Calculated properties

DFT (PBEsol) run on tetragonal AgNi2VS4 in P-42m, #111, uniaxial strain ∥ [110]: -1.2% finished: volume per atom = 19.6 Å³/atom
DFT (r2SCAN) run on a-Hf–Zr–Sc–O (16.3 at.% Hf, 13.6 at.% Zr, 4.1 at.% Sc and 66 at.% O) (remark: a learned potential made the glass) finished: ε(0) = 21.8
r2SCAN+rVV10 run on orthorhombic Ca2Co4B4ON in Cmmm, #65, uniaxial strain ∥ [100]: -1.2% finished: density of states N(E) averaged over approximately EF ± 0.4 eV = 0.491 states/eV per atom, strain-induced change in total energy = 1.532 meV atom⁻¹, uniaxial normal stress (compression negative) = -4.190 GPa
DFT (r2SCAN) run on monoclinic KCuCoSe3 in P2_1/m, #11 finished: DOS at EF = 0.50 per eV per atom
DFT (PBEsol) run on hexagonal La2PdCuGe2 in P-6m2, #187 finished: min. optical phonon freq. at Γ (imag. as negative) = 23.01 1/cm, phonon-limited basal-plane resistivity at 300 K = 53.55 μΩ-cm, phonon-induced electrical resistivity in the c direction at 300 K = 388.0 μΩ-cm, dimensionless electron–phonon coupling λel-ph = 0.566, mean free path le of conduction electrons at 300 K = 3.614 nm
r2SCAN+rVV10 with HSE06 band edges run on monoclinic ZnSnSbAs in Cc, #9, praseodymium-for-zinc substitution (Pr_Zn), optimal growth conditions for forming the defect finished: charge-state +1 formation energy (EF at the VB maximum) = 2.16 eV, charge-state 0 formation energy (EF at the VB maximum) = 2.67 eV, charge-state -1 formation energy (EF at the VB maximum) = 3.58 eV
DFT (r2SCAN) run on SmLuS3 in Cmcm (remark: 4f levels left out) finished: calculated Eg (direct) = 1.45 eV
r2SCAN+rVV10 run on B2 TmTl (110)/tetragonal Bi2O2Se (101) (remark: this method failed a lab check: work of separation) finished: work of separation = 1.90 J m-2
HSE06 + SOC run on Hg0.6875Zn0.3125S0.375Te0.625/Zn0.0625Cd0.5625Mg0.375S0.375Te0.625 heterojunction, coherently strained to (001)-oriented ZnTe finished: CBM of Zn0.0625Cd0.5625Mg0.375S0.375Te0.625 relative to Hg0.6875Zn0.3125S0.375Te0.625 = 0.967 eV, VBM of Hg0.6875Zn0.3125S0.375Te0.625 relative to Zn0.0625Cd0.5625Mg0.375S0.375Te0.625 = 0.389 eV, calculated Eg(Hg0.6875Zn0.3125S0.375Te0.625) = 0.358 eV, calculated Eg(Zn0.0625Cd0.5625Mg0.375S0.375Te0.625) = 1.715 eV
DFT (r2SCAN) run on hexagonal Ba2AuZnGe2 in P-6m2, #187 finished: stiffness matrix element C11 = 97.5 GPa, stiffness matrix element C12 = 40.1 GPa, stiffness matrix element C13 = 25.2 GPa, stiffness matrix element C33 = 73.9 GPa, stiffness matrix element C44 = 26.7 GPa
DFT (r2SCAN) run on tetragonal ScZrCo2 in P4/mmm, #123 finished: L* = 75, a* = -1, color parameter b* = -3, chroma C* = 4
rVV10 run on triclinic C15H15N3O2 in P-1, #2, at a pressure of 3 GPa finished: effective mass of electrons = 2.15 m_0
DFT (r2SCAN) run on tetragonal CaCoRhGe2 in I-4m2, #119 finished: stiffness matrix element C11 = 186 GPa, stiffness matrix element C12 = 62.0 GPa, stiffness matrix element C13 = 61.8 GPa, stiffness matrix element C33 = 160 GPa, stiffness matrix element C44 = 62.9 GPa, stiffness matrix element C66 = 80.2 GPa
DFT (r2SCAN) run on Zr6AgSb2 in P-62m finished: B0 = 117 GPa
DFT (r2SCAN) run on SrScAsO in Pmc21 finished: energy separation ΔE to the next valence band = 0.16 eV
DFT (r2SCAN) run on tetragonal BSiGeP in P-4, #81 finished: effective mass of electrons = 0.31 m_0
r2SCAN+rVV10 run on TlInPbBr2I2 in Cm (remark: doubtful) finished: mh* (harmonic average over directions) = 0.925 m_0
DFT (r2SCAN) run on tetragonal Zn2SeS in P-4m2, #115 finished: heat capacity per unit mass at 300 K = 0.385 J/(g K)
DFT (r2SCAN) run on CaYGa in Cmcm finished: calculated energy band gap = 0.00 eV
r2SCAN with HSE06 band edges run on 6H-SiC (0001) contacted by MnPd3 (remark: this method failed its lab check) finished: ΦBn = 1.26 eV, ΦBp = 1.65 eV
hybrid DFT (HSE06) run on trigonal RbPbCrF6 in P3, #143 finished: max abs(m) in Cr atomic spheres = 2.41 μB
r2SCAN + SOC run on monoclinic SeS in C2, #5 finished: ratio of electrical conductivity to relaxation time along the highest-conductivity axis at 900 K without doping = 0.0016 ×10¹⁸ per Ω m s, σ2/τ (undoped, 900 K) = 0.00070 ×10¹⁸ per Ω m s, σ3/τ (undoped, 900 K) = 0.00038 ×10¹⁸ per Ω m s
r2SCAN shifted to the HSE06 gap run on triclinic Ba2WN3 in P-1, #2 finished: calculated blueshift of the absorption onset from the bandgap = 0.14 eV, threshold energy for direct absorption of 10 per micrometer = 2.32 eV, direct contribution to the absorption coefficient at 589 nm = 8.7 per μm, ideal PCE at 0.5 μm absorber thickness (direct transitions only) = 28.8 %
hybrid DFT (HSE06) run on TaS2 in R-3m finished: calculated Eg^SOC = 0.00 eV